At the PET-OMAD-S+D3(BJ) (machine-learned potential) level, YInSc2N4 (No. 65) shows a minimum optical phonon frequency ω_min at the Γ point (imaginary modes negative) of 135.7 cm^-1, a lattice thermal conductivity at room temperature, averaged over x, y and z of 9.505 W/(m K) and a mean κ_lat of the monoisotopic crystal at room temperature of 9.510 W/(m K). According to GGA-PBEsol, Au2GeS3 (No. 36) has a minimum optical phonon frequency ω_min at the Γ point (imaginary modes negative) of 29.96 cm^-1.